Calculated properties

triclinic V7S8 (P-1), at a temperature of 600 K by r2SCAN -> phonon thermal conductivity (κph) 4.3 W m-1 K-1, isotope-pure lattice thermal conductivity (LTC) 4.3 W m-1 K-1, lattice contribution to the thermal conductivity with 100 nm grains 3.2 W m-1 K-1, phonon thermal diffusivity 1.7 mm²/s, constant-volume volumetric heat capacity ρc_v 2.47 MJ/(m³ K), heat-capacity-weighted mean anharmonic linewidth relative to frequency (%) 1.9
MgCrP2O7 (P-1) by r2SCAN+U -> single-crystal elastic constant C45 0.6 GPa, single-crystal elastic constant C46 -0.8 GPa, single-crystal elastic constant C56 2.0 GPa
ordered Hf0.5Zr0.5O2 (Pc), complex formed by Mg replacing Hf and Si replacing Hf, ordered arrangement of the alloy atoms by r2SCAN (remark: some electrons of Mg_Hf–Si_Hf(-4) may be the host's own; Mg_Hf–Si_Hf(-4) may not be converged; some electrons of Si_Hf(-2) may be the host's own) -> binding energy (positive = bound) for (Mg_Hf–Si_Hf)^4- from Mg_Hf^2- + Si_Hf^2- -0.05 eV
TiCoCu (Cmcm) by r2SCAN -> unscreened Drude plasma energy 3.72 eV, unscreened plasma energy (minimum over polarisation directions) 3.16 eV, lowest-energy plasmon 15.10 eV, localized surface plasmon resonance quality factor −ε1/ε2 at 633 nm 0.01, fraction of incident sunlight absorbed by an opaque specimen 37 %, daylight transmission at 10 nm thickness 16 %